Computed values

zinc selenide (ZnSe) | PBEsol | lattice constant a 5.631 Å | density 5.371 g/cm³ | mean distance to the nearest neighbour 2.438 Å | shortest distance from Zn to its first shell of neighbours 2.438 Å | longest distance from Zn to its first shell of neighbours 2.438 Å; vs lab value: a = 5.655 Å (zincblende (B3)), density 5.264 g/cm³ (cubic, single crystal, 300 K)